Calculated properties

crystal & symmetry & functional & result \\
\hline
Pb5C4Ge & R3m & LDA & conventional cell volume (hexagonal axes) 606.2 Å³; number of formula units Z 3 \\
InTiO3 & P-31m & HSE06 & cell volume (Z = 2) 154.9 Å³ \\
MoCo2 & Fd-3m & PBEsol & unit cell volume (24 atoms) 278.9 Å³; volume per atom 11.62 Å³ \\
Nb4AlC3 MAX phase & - & r2SCAN & volume of the unit cell (16 atoms) 207.7 Å³; volume per atom 12.98 Å³ \\
Ge4S6SeTe & R3m & r2SCAN & unit cell volume (hexagonal axes) 765.9 Å³; number of formula units Z 3 \\
SbSAt & P2_1/m & PBEsol & conventional cell volume (Z = 2) 205.3 Å³ \\
Cd3ZnSe4 & P-43m & PBE & unit cell volume 224.7 Å³; number of atoms in the cell 8; volume per atom 28.09 Å³ \\
TaNb5Cd3Ag & Amm2 & r2SCAN & conventional cell volume (Z = 2) 375.5 Å³ \\
CeCo(PO4)2 & C2/m & r2SCAN+U & conventional cell volume (Z = 2) 298.1 Å³ \\
Ba2Pt3AgGe4 & P-4m2 & r2SCAN & unit-cell volume 212.6 Å³; number of atoms in the cell 10 \\
Cs2Th5Sb6 & R-3m & r2SCAN+rVV10 & conventional cell volume (hexagonal axes, Z = 3) 1537 Å³ \\
Ni3TeO6 & Cc & r2SCAN+U & unit cell volume (Z = 4) 442.0 Å³ \\
Sr3PtN2 & Pnma & r2SCAN & cell volume 549.1 Å³; number of atoms in the cell 24; volume per atom 22.88 Å³ \\
Ta3Sn & Pm-3m & r2SCAN & volume of the conventional unit cell 74.72 Å³; number of atoms in the cell 4 \\
HgPuO4 & P2_1/c & r2SCAN & conventional cell volume 198.4 Å³; number of formula units Z 2; volume per atom 16.53 Å³ \\
Rb3Tl2Br5 & C2/m & r2SCAN+rVV10 & cell volume (Z = 2) 767.2 Å³ \\